When FeCrF5 (#2) is calculated with r2SCAN+U, the E above hull is 33 meV atom⁻¹ and the mass per unit volume is 3.79 g cm⁻³.
When C6H8N2S4 (#14) is calculated with r2SCAN+SOC, the r2SCAN band gap with spin-orbit coupling is 2.77 eV.
We ran r2SCAN on CaMg9Ag2 (#141) and found that its Re(ε) at 633 nm is -19 and its imaginary part of the dielectric function at 633 nm is 14.
When defect chalcopyrite zinc gallium selenide (geometry: r2SCAN) is calculated with HSE06 with spin-orbit coupling, the calculated bandgap energy is 2.4 eV. In experiments on it, the band gap is 2.2 eV (defect chalcopyrite, 298 K, approximate).
We ran r2SCAN on Sc3Ir2Ag (#123) and found that its ħω_p (intraband, unscreened) is 4.00 eV, its minimum unscreened plasma energy over polarizations is 3.67 eV, its lowest plasmon energy ħω_pl is 11.62 eV, its −ε1/ε2 at 633 nm is 0.49, its solar energy absorption of an opaque layer is 42 % and its luminous transmittance of a 10 nm thick film is 41 %.
When Sr11(CN2)2N6 (#136) is calculated with r2SCAN, the rigidity modulus is 23.5 GPa, the E is 62.4 GPa, the lateral contraction ratio ν is 0.33, the mass per unit volume is 4.10 g cm⁻³, the inverse volume compressibility is 59.8 GPa and the Ranganathan–Ostoja-Starzewski anisotropy index is 0.66.
When CsZnCl3 (C2/m) is calculated with HSE06, the calculated bandgap energy is 6.0 eV.
We ran r2SCAN on Ga7P3As3Sb (#160) (-1.2% uniaxial deformation along [0001]) and found that its E(ε) − E(0) is 1.519 meV atom⁻¹ and its uniaxial normal stress (compression negative) is -1.801 GPa.